Compound, Symmetry, Method, Result
Zn₅Pt, "P6̄2m, No. 189", DFT-r2SCAN, unscreened plasma energy of free electrons 7.57 eV; least unscreened plasma energy over polarisations 7.08 eV; lowest plasmon 14.52 eV; plasmonic quality −ε1/ε2 at 633 nm 0.69; sunlight absorbed by an opaque piece 29 %; daylight through a 10 nm film 27 %
MnCoSi, P-62m, DFT-r2SCAN, unscreened plasma energy of free electrons 3.35 eV; least unscreened plasma energy over polarisations 3.26 eV; lowest plasmon 20.78 eV; sunlight absorbed by an opaque piece 46 %; daylight through a 10 nm film 15 %; width of hyperbolic range 0.00 eV
RhRuTaSc, "F4̄3m, No. 216", DFT-r2SCAN, unscreened plasma energy of free electrons 4.49 eV; lowest plasmon 13.53 eV; sunlight absorbed by an opaque piece 44 %; daylight through a 10 nm film 30 %; mean interband ε2 from 800 to 2500 nm 32
Ag₃Cu, "C2/m, No. 12", DFT-r2SCAN, unscreened plasma energy of free electrons 8.54 eV; least unscreened plasma energy over polarisations 8.39 eV; plasmonic quality −ε1/ε2 at 633 nm 7.0; sunlight absorbed by an opaque piece 13 %; daylight through a 10 nm film 56 %; width of hyperbolic range 0.00 eV
Rh₂Hf, "Pnma, No. 62", DFT-r2SCAN, unscreened plasma energy of free electrons 2.51 eV; least unscreened plasma energy over polarisations 2.23 eV; lowest plasmon 10.60 eV; sunlight absorbed by an opaque piece 43 %; daylight through a 10 nm film 22 %; width of hyperbolic range 0.00 eV
Pd₂Ba₃P₂, "Immm, No. 71", r2SCAN+rVV10, unscreened plasma energy of free electrons 1.96 eV; least unscreened plasma energy over polarisations 0.69 eV; lowest plasmon 9.69 eV; sunlight absorbed by an opaque piece 61 %; daylight through a 10 nm film 35 %; width of hyperbolic range 0.33 eV
AlGaPt₂La, "P4/nmm, No. 129", DFT-r2SCAN, unscreened plasma energy of free electrons 4.67 eV; least unscreened plasma energy over polarisations 2.53 eV; plasmonic quality −ε1/ε2 at 633 nm 0.55; sunlight absorbed by an opaque piece 37 %; daylight through a 10 nm film 35 %; mean interband ε2 from 800 to 2500 nm 36
Ag₄Ca₄Ba₃, "Immm, No. 71", DFT-r2SCAN, unscreened plasma energy of free electrons 2.65 eV; least unscreened plasma energy over polarisations 2.50 eV; lowest plasmon 4.51 eV; width of clear window above plasmon 0.00 eV; plasmonic quality −ε1/ε2 at 633 nm 1.4; sunlight absorbed by an opaque piece 34 %